Computed values

Within r²SCAN, KHg2InF8 (space group P-1) is found to have an atomic volume of 15.0 Å3/atom.
Within r2SCAN shifted to the HSE06 gap, SrSn(SO4)2 (space group P-3) is found to have a RI at 589 nm (polarization ⊥ c) of 1.73 and a RI at 589 nm (along c) of 1.78.
γ-boron was studied in r²SCAN, where its electron effective mass along c equals 0.25 mₑ, its electron effective mass along b equals 1.1 mₑ and its electron mass parallel to the a-axis equals 1.3 mₑ. In experiments on B (β-rhombohedral, R-3m), the electron mass is 4.5 m_e.
In2AlSb3 (space group Cm) was studied in SOGGA, where its atomic volume equals 32.4 Å3/atom.
ordered Cs0.5K0.5AuF4 (space group Imm2) (lattice fixed to that of CsRbAu2F8) was studied in GGA-PBEsol, where its lowest optical phonon frequency at Γ (imaginary shown as negative) equals -38.06 cm⁻¹, its average high-frequency dielectric constant equals 2.497 and its directionally averaged long-wavelength refractive index equals 1.580.
Within r2SCAN+rVV10, Rb4Ce3SbSe8 (space group R-3m) is found to have a magnetization of 0.023 T.
Within r²SCAN, Ni13Pt2 (space group P-1) is found to have a magnetization of 0.70 T and a spin polarization P at the Fermi energy of -69 %.
The point defect Cl_O in NaErO2 (space group C2/c) (8f site at (0.21, 0.44, 0.21), most favorable growth conditions for the defect) was studied in r2SCAN with HSE06 band edges (remark: further charges may be stable), where its defect formation enthalpy with the Fermi energy at midgap equals 1.26 eV.
indium oxide (space group C2/m) (pressure: 15 GPa) was studied in r²SCAN, where its longest O bond length in the first coordination shell equals 2.325 Å and its volume change equals -6.958 %.
Within HSE06 + SOC, electrons in GaVO4 (space group Cmcm) is found to have a thermopower S with 1e+18 carriers/cm³ at 900 K of -879 uV/K, a thermopower S with 1e+19 carriers/cm³ at 900 K of -680 uV/K, a thermopower S with 1e+20 carriers/cm³ at 900 K of -482 uV/K and a thermopower S with 1e+21 carriers/cm³ at 900 K of -284 uV/K.
thallium bismuth telluride (space group R-3m) was studied in r2SCAN+rVV10, where its distance to the convex hull equals 0.0 meV per atom, its crystal binding energy relative to isolated atoms equals 2.82 eV/atom, its D_calc equals 8.00 g/cm³ and its formation enthalpy with spin-orbit coupling equals -0.262 eV/atom. In experiments on it, the density is 8.06 g/cm³ (rhombohedral, experimental density).
Within PET-OMat-S (machine-learned potential), ScNiO3 (space group Pnma) is found to have a modulus of rigidity (Hill average) of 47.56 GPa, a modulus of elasticity (Hill average) of 130.3 GPa, a ν_VRH of 0.369, an aggregate compressional wave velocity VP of 6.724 km s⁻¹, an isotropic aggregate VS of 3.059 km s⁻¹ and a Debye temperature derived from elastic moduli of 478.0 K.